Calculated properties

TiNb(PO4)3 in R3c | DFT-r2SCAN | me* in the ab plane 6.5 m_0 | me* along c 5.5 m_0